First-principles data

formula  symmetry  functional  remark  result
ErVO₄  #141  r²SCAN, at 300 K with vibrations  -  volume of the conventional unit cell 312.7 Å³; number of formula units Z 4
BeHg7SSe7  P3m1  PET-MAD-S 1.6+D3(BJ) (machine-learned potential)  -  volume of the conventional unit cell (16 atoms) 435.2 Å³
RuTiCN  #156  r2SCAN  -  volume of the conventional unit cell 80.15 Å³; number of formula units Z 2
Sr₆In₂O  #225  MACE-MPA-0 (machine-learned potential)  -  volume of the conventional unit cell 1222 Å³; number of formula units Z 4
Ge2Si5C  Amm2  GFN1-xTB (tight binding)  -  volume of the conventional unit cell 315.6 Å³; number of atoms in the cell 16
Zn₃S₂Se  #119  LDA  -  volume of the conventional unit cell (Z = 2) 236.4 Å³
RbHg₂InSe₄  #23  r2SCAN  -  volume of the conventional unit cell 523.0 Å³; number of formula units Z 2
Nb₃Se  #223  r2SCAN  -  volume of the conventional unit cell (8 atoms) 135.7 Å³
CsLiHgSe₂  #119  r2SCAN  -  volume of the conventional unit cell (10 atoms) 288.2 Å³; volume per atom 28.82 Å³
kesterite Ag₂ZnGeSe₄  -  PET-OMAD-S (machine-learned potential)  -  volume of the conventional unit cell (Z = 2) 386.8 Å³; volume per atom 24.18 Å³
W₄S₆TeSe  #6  GFN1-xTB (tight binding)  doubtful: it relaxed to a cell whose proportions differ from the given one's by over 8%  volume of the conventional unit cell 210.9 Å³; number of formula units Z 1; volume per atom 17.57 Å³
NiIn₂  #123  BEEF-vdW  -  volume of the conventional unit cell 62.32 Å³; number of atoms in the cell 3; volume per atom 20.77 Å³
V2Fe5SiB2  P4/mbm  r2SCAN  -  volume of the conventional unit cell (20 atoms) 193.6 Å³; volume per atom 9.680 Å³
HfNi2Si2  I4/mmm  RPBE  -  volume of the conventional unit cell (10 atoms) 139.2 Å³
B2 WMo  Pm-3m  PBEsol  -  volume of the conventional unit cell 30.99 Å³; number of formula units Z 1
BaSrHgSb₂  #36  r²SCAN+D4  -  volume of the conventional unit cell 701.0 Å³; number of atoms in the cell 20
FeIrPtGa  #216  r2SCAN  -  volume of the conventional unit cell 224.6 Å³; number of atoms in the cell 16
Si2H6O2S  Cmcm  r²SCAN+D3(BJ)  doubtful: two programs disagree under rVV10  volume of the conventional unit cell (44 atoms) 588.1 Å³
MgHgSe2  P3m1  PBE  -  volume of the conventional unit cell (4 atoms) 115.3 Å³
CaYPt₄In₂  #187  optB88-vdW  -  volume of the conventional unit cell (Z = 1) 165.2 Å³
Cu₃SnO₄  #12  r²SCAN+U+rVV10  -  volume of the conventional unit cell (Z = 2) 198.2 Å³
BaPbHf₂O₆  #8  PBEsol  doubtful: it relaxed to a cell whose proportions differ from the given one's by over 8%  volume of the conventional unit cell (Z = 2) 285.7 Å³; volume per atom 14.28 Å³
HfTi₂Ta₂Sb  #123  r2SCAN  -  volume of the conventional unit cell (6 atoms) 112.0 Å³; volume per atom 18.66 Å³
NbWCN  #38  HISS  -  volume of the conventional unit cell (Z = 4) 166.5 Å³